DFT results

MgZrO3 (R-3) | AFQMC on the volume (with the RPA's size correction) | AFQMC equilibrium volume 11.61 Å^3/atom | AFQMC volume correction 0.1 % | bulk modulus from auxiliary-field quantum Monte Carlo 151.1 GPa